Calculated properties

Formula; Symmetry; Functional; Result
V5C2; C2/c; r2SCAN; cell volume (Z = 4) 296.0 Å³
Co3Ni2Si10; No. 166; MACE-MPA-0 (machine-learned potential); "cell volume (hexagonal axes) 591.5 Å³; number of formula units Z 3; volume per atom 13.14 Å³"
C10H6Al2F4N4; No. 12; r2SCAN+D3(BJ); cell volume (Z = 2) 603.8 Å³
MgHgSe2; No. 115; PBEsol; "cell volume 109.7 Å³; number of formula units Z 1; volume per atom 27.44 Å³"
AlCl3; No. 12; RPBE; cell volume (16 atoms) 470.4 Å³
LiAlH4; No. 88; rev-vdW-DF2; "cell volume 214.1 Å³; number of formula units Z 4"
CsCaMnCl6; C2; PET-OMat-S (machine-learned potential); "cell volume (18 atoms) 619.9 Å³; volume per atom 34.44 Å³"
Nb4Rh; I4/m; PBEsol; "cell volume 167.0 Å³; number of atoms in the cell 10; volume per atom 16.70 Å³"
Ti6Sn2H; No. 139; r2SCAN; "cell volume 290.2 Å³; number of atoms in the cell 18"
wurtzite GaSb; No. 186; BLYP; "cell volume 128.6 Å³; number of atoms in the cell 4"
RbZnAs; No. 187; PET-OMat-S (machine-learned potential); "cell volume 88.75 Å³; number of formula units Z 1"
SbAsOS2; No. 36; MACE-MPA-0+D3(BJ) (machine-learned potential); "cell volume 401.7 Å³; number of atoms in the cell 20"